Within r²SCAN, Zr3Co2AuAl3 (space group P-62m) is found to have a size of the spin moment per cobalt atom with spin-orbit interaction included of 1.26 Bohr magnetons.